Calculated properties

* Tl$_{2}$ZrSe$_{3}$ in P2$_{1}$/m: derived from G0W0@HSE06 widening of HSE06's gap by G0W0 0.38 eV
* ordered PbSe$_{0.25}$S$_{0.75}$ in R-3m: derived from G0W0@HSE06 widening of HSE06's gap by G0W0 0.26 eV
* Sr$_{3}$AlN$_{3}$ in P6$_{3}$/m: derived from G0W0@HSE06 widening of HSE06's gap by G0W0 0.42 eV